r2SCAN+rVV10 predicts that Ga4Sb3As (P-43m) has a bulk elastic modulus of 59 GPa.

r2SCAN+U gives triclinic Mn2FeMoO6 (P1) a formation energy of -1.91 eV/atom.

hybrid DFT (HSE06) predicts that electrons in Ga7Te10 (R32) has a peak relaxation-time-normalized power factor at 300 K of 15 ×10¹⁰ W/(m K² s), a peak relaxation-time-normalized power factor at 600 K of 23 ×10¹⁰ W/(m K² s) and a peak relaxation-time-normalized power factor at 900 K of 26 ×10¹⁰ W/(m K² s).

MACE-MPA-0 (machine-learned potential) predicts that orthorhombic Ag2ZnIn (Cmmm) has a lowest zone-centre optic mode frequency (negative when imaginary) of 29.89 1/cm.

DFT (r2SCAN) predicts that monoclinic Sc2Ti3Ge4 (P2_1/c) (face: (1 0 0), rich: Sc) has a surface formation energy of the most stable termination of the (100) facet at the upper limit of the scandium chemical potential of 1.47 J/m² and a work function of the energetically preferred (100) termination in the scandium-rich limit of 4.80 eV.

PET-OMat-S (machine-learned potential) predicts that tetragonal Pt6GaGe (I-42m) ((001) biaxial strain, ε = -1.6%) has a total energy per atom referenced to zero strain of 4.634 meV/atom and an average in-plane normal stress (+ tensile, − compressive) of -2.936 GPa.

r2SCAN+rVV10 predicts that monoclinic Y2Te (C2/m) has an elastic constant C44 of 31.3 GPa, an elastic constant C55 of 34.5 GPa, an elastic constant C66 of 55.1 GPa, an elastic constant C15 of 5.4 GPa, an elastic constant C25 of 7.5 GPa and an elastic constant C35 of -6.0 GPa.

Experimentally, PdO (P42/mmc) has an optical gap of 0.6 eV (298 K, diffuse reflectance). r2SCAN50 gives tetragonal PdO (P42/mmc) a calculated direct band gap of 4.953 eV.